DFT (r2SCAN) run on Zn₂LaGe₂ (space group #129) finished: bulk modulus = 79 GPa